Task: estimate the DFT (r2SCAN) result for ZnGa2GeN4 in #111 (temperature: 300, grain: 20).
Answer: lattice thermal conductivity along c at 300 K by the Boltzmann equation in r2SCAN 92.69 W/(m K)

Task: estimate the r2SCAN+rVV10 result for Mg2CdZnSe4 in #121 (temperature: 300).
Answer: lattice thermal conductivity along c at 300 K by the Boltzmann equation in r2SCAN 6.29 W/(m K)

Q: What does DFT (r2SCAN) give for chalcopyrite BeGeAs2 (temperature: 300)?
A: The lattice thermal conductivity along c at 300 K by the Boltzmann equation in r2SCAN is 43.86 W/(m K) and the rise in the lattice thermal conductivity in r2SCAN at 300 K with one isotope of each element is 5.9 %.

Task: estimate the DFT (r2SCAN) result for LiGaAs in #164 (temperature: 300).
Answer: lattice thermal conductivity along c at 300 K by the Boltzmann equation in r2SCAN 8.70 W/(m K)

Q: What does DFT (r2SCAN) give for TiNiGe half-Heusler (temperature: 300)?
A: The lattice thermal conductivity along c at 300 K by the Boltzmann equation in r2SCAN is 26.16 W/(m K).

Task: estimate the DFT (r2SCAN) result for braggite (PdPt3S4) (temperature: 300).
Answer: lattice thermal conductivity along c at 300 K by the Boltzmann equation in r2SCAN 23.75 W/(m K)

Q: What does DFT (r2SCAN) give for delafossite silver aluminate in #166 (temperature: 300)?
A: The lattice thermal conductivity along c at 300 K by the Boltzmann equation in r2SCAN is 37.98 W/(m K).

Q: What does DFT (r2SCAN) give for SnGeTe2 in #160 (temperature: 300)?
A: The lattice thermal conductivity along c at 300 K by the Boltzmann equation in r2SCAN is 0.97 W/(m K).

Q: What does DFT (r2SCAN) give for Si3Te5S in #14 (temperature: 300)?
A: The lattice thermal conductivity along c at 300 K by the Boltzmann equation in r2SCAN is 0.63 W/(m K).

Task: estimate the DFT (r2SCAN) result for ZrSn2O6 in Pnnm (temperature: 300).
Answer: lattice thermal conductivity along c at 300 K by the Boltzmann equation in r2SCAN 37.63 W/(m K)